{"formula": "KEuPSe4", "sg": "P2_1/m", "xc": "PBE", "cell volume (14 atoms) [Å³]": 427.3}
{"formula": "Cu3VWO7", "sg": "R3m", "xc": "PBE", "cell volume (hexagonal axes) [Å³]": 2094, "number of atoms in the cell": 36}
{"formula": "antifluorite Li2S", "sg": "Fm-3m", "xc": "PET-OMATPES (a learned potential that was trained on r²SCAN), at its own relaxed structure and not DFT's", "cell volume (12 atoms) [Å³]": 182.6}
{"formula": "Cd5ZnSe4Te2", "sg": "Cm", "xc": "Stillinger-Weber (force field)", "cell volume (Z = 2) [Å³]": 690.8}
{"formula": "CsPbI3", "sg": "P4/mbm", "xc": "PBEsol", "cell volume (Z = 2) [Å³]": 471.6}
{"formula": "Pt3Fe", "sg": "C2/m", "xc": "MACE-MPA-0 (machine-learned potential)", "cell volume [Å³]": 119.8, "number of formula units Z": 2}
{"formula": "LiPN2", "sg": "Pna2_1", "xc": "r2SCAN", "cell volume (16 atoms) [Å³]": 148.6}
{"formula": "10H-ZnS", "xc": "r2SCAN", "cell volume (Z = 10) [Å³]": 391.4}
{"formula": "V3Pt5", "sg": "Cmmm", "xc": "SevenNet-0 (machine-learned potential)", "cell volume [Å³]": 234.3, "number of atoms in the cell": 16}
{"formula": "AlBNP", "sg": "P3m1", "xc": "LDA", "cell volume [Å³]": 44.83, "number of atoms in the cell": 4}
{"formula": "YbSiN2", "sg": "P2_1/c", "xc": "r2SCAN", "cell volume [Å³]": 200.3, "number of formula units Z": 4, "volume per atom [Å³]": 12.52}
{"formula": "In2GaP3", "sg": "Imm2", "xc": "r2SCAN", "cell volume (12 atoms) [Å³]": 285.3, "volume per atom [Å³]": 23.78}
{"formula": "Cd3ZnTe4", "sg": "P3m1", "xc": "PET-OMat-S (machine-learned potential)", "cell volume (8 atoms) [Å³]": 277.1}
{"formula": "olivine-type Ca2SiSe4", "xc": "HSEsol", "cell volume (Z = 4) [Å³]": 775.3}
{"formula": "RbCu2TaTe4", "sg": "Ama2", "xc": "r²SCAN+rVV10", "cell volume (Z = 4) [Å³]": 987.5}
{"formula": "Cs2PdC2", "sg": "P-3m1", "xc": "PBE", "cell volume (5 atoms) [Å³]": 151.4}
{"formula": "RhPd3Zn4", "sg": "Pmmm", "xc": "r2SCAN", "cell volume [Å³]": 109.8, "number of atoms in the cell": 8, "volume per atom [Å³]": 13.72}
{"formula": "YPo", "sg": "Fm-3m", "xc": "PBEsol+SOC", "cell volume (8 atoms) [Å³]": 244.6}
{"formula": "ScRu2Si", "sg": "Fm-3m", "xc": "r2SCAN", "cell volume (16 atoms) [Å³]": 225.0}
{"formula": "hexagonal La2O3", "xc": "PET-OMAD-S (machine-learned potential)", "remark": "doubtful: it relaxed to a cell whose proportions differ from the given one's by over 8%", "cell volume (Z = 1) [Å³]": 79.20}
{"formula": "Hf5Ge3C", "sg": "P63/mcm", "xc": "r2SCAN", "cell volume (18 atoms) [Å³]": 305.5, "volume per atom [Å³]": 16.97}
{"formula": "CaCo2Ge2", "sg": "I4/mmm", "xc": "SevenNet-0 (machine-learned potential)", "cell volume [Å³]": 164.5, "number of formula units Z": 2}
{"formula": "ZrCuSn", "sg": "P63/mmc", "xc": "r2SCAN", "cell volume [Å³]": 111.7, "number of atoms in the cell": 6}
{"formula": "Li4Be2SnGe", "sg": "P-4m2", "xc": "r2SCAN", "cell volume [Å³]": 107.6, "number of atoms in the cell": 8}
{"formula": "MoS", "sg": "R-3m", "xc": "r²SCAN+rVV10", "cell volume (hexagonal axes, Z = 6) [Å³]": 214.6}
{"formula": "ScNi6Si6", "sg": "P6/mmm", "xc": "PBE", "cell volume [Å³]": 160.0, "number of formula units Z": 1}
{"formula": "Nb4AlSn", "sg": "I422", "xc": "HSE06", "cell volume [Å³]": 220.3, "number of atoms in the cell": 12}
{"formula": "CSi7", "sg": "Amm2", "xc": "MACE-MPA-0 (machine-learned potential)", "cell volume (Z = 2) [Å³]": 283.3}
{"formula": "Ti3SbO2", "sg": "P-3m1", "xc": "PET-OMat-S (machine-learned potential)", "cell volume (Z = 1) [Å³]": 78.52}
{"formula": "VWSi4", "sg": "C2/m", "xc": "SevenNet-0 (machine-learned potential)", "cell volume [Å³]": 159.6, "number of atoms in the cell": 12}
{"formula": "HfRuN", "sg": "P4/nmm", "xc": "WC", "cell volume (6 atoms) [Å³]": 74.34}
{"formula": "Ti8H9", "sg": "Fm-3m", "xc": "r2SCAN", "cell volume [Å³]": 641.9, "number of atoms in the cell": 68}